Calculated properties

1. ordered ZrS0.5Te0.25Se1.25 [P1]: r²SCAN+D3(BJ) average distance from Te to its 3 nearest neighbors 2.891 Å